Simulation summary

Formula  Space group  System  Method  Result
CaGa2Zn3  Immm  -  r2SCAN  width of the hyperbolic region 0.00 eV; absorptive part ε2 of the interband dielectric function averaged from 800 to 2500 nm 41
Zr3C2  R-3m  -  r2SCAN  principal component of the electric field gradient at the carbon site 0.41 ×10²¹ V/m²; EFG asymmetry parameter η at the C site 0.00
IrLaO6Pd  P-31c  -  r2SCAN  E above hull 19 meV/atom; atomisation energy per atom 5.12 eV atom⁻¹; mass per unit volume 7.27 g/cc; SOC-corrected formation energy -1.548 eV atom⁻¹
Br3In  R-3  Zn_In  r²SCAN+rVV10 with HSE06 band edges  300 K emission peak width (FWHM) for capture of a CBM electron by the 0 charge state 0.58 eV